Pr23Os7Tl4 (space group P63mc)
functional: DFT-r2SCAN
resistivity times mean free path: 70.6 10⁻¹⁶ Ω m²
resistivity times mean free path, along the best axis: 55.0 10⁻¹⁶ Ω m²
resistivity times mean free path, along the worst axis: 82.3 10⁻¹⁶ Ω m²
spin polarisation of the current, negative for the minority spin: 0.00 %

Gd3Pd4Zn4 (space group Immm)
functional: DFT-r2SCAN
resistivity times mean free path: 19.5 10⁻¹⁶ Ω m²
resistivity times mean free path, along the best axis: 12.1 10⁻¹⁶ Ω m²
resistivity times mean free path, along the worst axis: 30.3 10⁻¹⁶ Ω m²
spin polarisation of the current, negative for the minority spin: 0.00 %